DFT results

CdSnO2 in P4mm by r²SCAN+rVV10 → volume of the unit cell (Z = 1) 66.50 Å³, volume per atom 16.63 Å³